| compound | symmetry | functional | κ (magnetic hardness) | theoretical (BH)_max [kJ/m³] | spin magnetization μ₀M [T] |
|---|---|---|---|---|---|
| Ni-Pd-Pt compound Ni$_2$Pd$_3$Pt$_3$ | Immm, No. 71 | r²SCAN + spin-orbit coupling | 2.07 | 34 | 0.41 |
| Co2Ni5Pd2 | C2/m | r²SCAN + spin-orbit coupling | 0.37 | 137 | 0.92 |
| Ni-Zn-In compound Ni$_{14}$ZnIn | Amm2, No. 38 | r²SCAN + spin-orbit coupling | 1.11 | 62 | 0.56 |